Simulation summary

compound; symmetry; case; functional; remark; result
ordered CaZr₀.₅Ti₀.₅SiO₅; P1̄, No. 2; -; GW (G0W0@r²SCAN); -; "calculated Eg^dir 5.83 eV; Z(VBM) 0.76; quasiparticle renormalization factor Z at the CBM 0.74; calculated Eg^SOC 5.80 eV; calculated spin-orbit-corrected direct band-gap energy 5.83 eV"
Cd₂GeSnSr₃; C2/m, No. 12; -; PET-OMat-S (machine-learned potential); -; formation enthalpy -0.47 eV per atom
AgAlGe2O6; C2/c; -; DFT-r2SCAN; -; "Ge 4p orbital occupancy per atom 1.0; centroid of the occupied Ge 4p PDOS (E_VBM = 0) -5.57 eV; O 2p orbital occupancy per atom 5.1; centroid of the occupied O 2p PDOS (E_VBM = 0) -3.80 eV"
Sc2PtCuAl4; Amm2; -; DFT-r2SCAN; -; room-temperature resistivity 23.5 μΩ cm
Ca2RuAuN; P4/mmm; -; DFT-r2SCAN; -; "elastic stiffness C11 134 GPa; elastic stiffness C12 23.8 GPa; elastic stiffness C13 49.7 GPa; elastic stiffness C33 399 GPa; elastic stiffness C44 31.7 GPa; elastic stiffness C66 19.9 GPa"
C4H7Cl3O; P21/c; -; r²SCAN+rVV10; -; "C 2p orbital occupancy per atom 2.7; centroid of the occupied C 2p PDOS (E_VBM = 0) -5.09 eV; H 1s orbital occupancy per atom 0.6; centroid of the occupied H 1s PDOS (E_VBM = 0) -4.80 eV; O 2p orbital occupancy per atom 4.6; centroid of the occupied O 2p PDOS (E_VBM = 0) -3.13 eV"
BiBrPo; P3m1, No. 156; -; r²SCAN+rVV10; -; "hull distance 0.0 meV per atom; crystal binding energy relative to isolated atoms 2.66 eV per atom; crystal density 7.72 g/cm^3; formation energy per atom including spin-orbit coupling -0.422 eV per atom"
Ca₂CuPd₃; R3̄m, No. 166; -; DFT-PBEsol; -; bulk modulus B 102 GPa
ordered Mg₀.₄Hg₀.₂Zn₀.₄Te; I4̄m2, No. 119; -; DFT (LDA); -; calculated band gap 0.83 eV
CoFeNi₂; P4/mmm, No. 123; -; WC; -; "average DOS within approximately ±0.4 eV of the Fermi level 0.807 states/eV per atom; spin polarization near the Fermi level -48.68 %; maximum site-projected spin moment 2.680 μB"
Al4CO4; Cmc21; +2.25% uniaxial strain along [001], other dimensions held; DFT-PBEsol; -; lowest zone-center optical phonon frequency (negative if imaginary) 152.6 cm^-1
Gd₂(C₂O₄)(HPO₃)₂·4H₂O; P1̄, No. 2; -; DFT-r2SCAN; -; bulk modulus B 45 GPa
AgBa₃; P4/mmm, No. 123; -; DFT-r2SCAN; -; bulk modulus B 13 GPa
cubic lutetium dihydride; -; +3% shear strain between [001] and [110]; DFT-r2SCAN; -; "lowest zone-center optical phonon frequency (negative if imaginary) 943.8 cm^-1; electron-phonon interaction constant lambda 0.328; electronic MFP λe (T = 300 K) 10.16 nm"
PdSnY₂; Amm2, No. 38; -; DFT-r2SCAN; -; "reflectivity for light of wavelength 450 nm 40 %; reflectivity for light of wavelength 550 nm 53 %; reflectivity for light of wavelength 633 nm 51 %; reflectivity for light of wavelength 650 nm 51 %"
CuNa₅O₄; P4/nmm, No. 129; -; DFT-r2SCAN; -; "magnitude of e²qQ/h at the O site 7.62 MHz; highest-frequency O NQR line 2.21 MHz"
Ca₂Ga₂Ni; C2/m, No. 12; -; DFT-r2SCAN; -; "Ni 3d orbital occupancy per atom 9.0; nickel 3d band centre (filled states only, Fermi level at zero) -1.75 eV; Ga 4s orbital occupancy per atom 1.5; gallium 4s band centre (filled states only, Fermi level at zero) -6.12 eV; Ga 4p orbital occupancy per atom 2.8; gallium 4p band centre (filled states only, Fermi level at zero) -1.91 eV"
cubic ZnS(110) with a PbS(100) overlayer; -; -; r²SCAN+rVV10; -; "ideal work of separation (W_sep) 0.36 J m⁻²; shortest interfacial contact distance 2.35 Å; interface dipole potential step ΔV -0.80 eV"
C₂GaPZr₄; P6̄m2, No. 187; -; DFT-r2SCAN; -; "real part of the dielectric function at 633 nm 7.2; Im(ε) at 633 nm 14"
B2 ruthenium aluminide; Pm3̄m, No. 221; -; DFT-PBEsol; -; "electron-phonon interaction constant lambda 0.358; electronic MFP λe (T = 300 K) 8.999 nm"
Ag₂CaF₈Sn; P2/m, No. 10; -; DFT-r2SCAN; -; "elastic stiffness C11 25.9 GPa; elastic stiffness C12 42.5 GPa; elastic stiffness C13 21.3 GPa; elastic stiffness C22 113 GPa; elastic stiffness C23 48.0 GPa; elastic stiffness C33 90.6 GPa"
VRh6Sn; P4/mmm; -; DFT-r2SCAN; -; "width of the hyperbolic frequency range 0.00 eV; average imaginary part of the interband relative permittivity (800–2500 nm) 62"
gallium monoxide (100) surface; P4₁2₁2, No. 92; GaO-terminated, with Ga beneath, from the bulk band edges; DFT-HSE06; -; surface ionisation energy 7.32 eV
Al₃C₃Y; P6₃/mmc, No. 194; p-type conduction; r²SCAN+SOC; The undoped crystal's own electrons and holes change the coefficient by 10 μV/K or more up to 10¹⁸ per cm³ at 300 K, up to 10¹⁹ at 600 K and up to 10²⁰ at 900 K, and the second set's often at heavier doping and lower temperature too. Those values, of which some even have their sign reversed, hang on the gap, and on giving electrons and holes the same relaxation time. r2SCAN usually makes a gap too narrow. HSE06 gives these bands a gap of 0.60 eV; "thermopower at 900 K for a doping level of 1e+18 cm⁻³ -85 uV/K; thermopower at 900 K for a doping level of 1e+20 cm⁻³ 159 uV/K; thermopower at 900 K for a doping level of 1e+21 cm⁻³ 93 uV/K"
MnRhO4; Cmmm; -; r²SCAN+U; -; "EFG Vzz (Mn) 3.30 ×10²¹ V/m²; electric field gradient asymmetry η at the manganese nucleus 0.62; magnitude of e²qQ/h at the Mn site 26.3 MHz; highest-frequency Mn NQR line 7.42 MHz; EFG Vzz (Rh) -8.48 ×10²¹ V/m²; electric field gradient asymmetry η at the rhodium nucleus 0.67"
F₇Na₃Tl; Cm, No. 8; -; DFT-r2SCAN; -; density of states at the Fermi level with spin-orbit coupling 0.07 per eV per atom
AgMg₂Y₂; I4/mmm, No. 139; -; DFT-r2SCAN; -; atomic volume 25.4 Å³/atom
amorphous HfO₂–Ta₂O₅ (70.1 mol% HfO₂, 29.9 mol% Ta₂O₅); -; -; r²SCAN with HSE06's shift; a learned potential made the glass; "calculated Tauc optical gap 4.804 eV; refractive index at a wavelength of 633 nm 2.135"
ordered In₀.₂Al₀.₈Sb; I4̄m2, No. 119; -; MACE-MPA-0 (machine-learned potential); -; atomic volume 31.0 Å³/atom
ordered MgTe₀.₇₅S₀.₂₅; Pmn2₁, No. 31; -; r²SCAN+rVV10; -; "Te 5s orbital occupancy per atom 1.9; centroid of the occupied Te 5s PDOS (E_VBM = 0) -9.81 eV; Te 5p orbital occupancy per atom 5.4; centroid of the occupied Te 5p PDOS (E_VBM = 0) -1.28 eV; S 3p orbital occupancy per atom 5.4; centroid of the occupied S 3p PDOS (E_VBM = 0) -2.52 eV"
HfFeGa5; P4/mmm; -3.6% uniaxial strain along [100]; HSE12s; -; lowest zone-center optical phonon frequency (negative if imaginary) 98.80 cm^-1
NaZrPO5; C2/c; +3.6% biaxial strain in the (001) plane; DFT-PBEsol; doubtful: two programs disagree under PBEsol; me* 1.32 m_0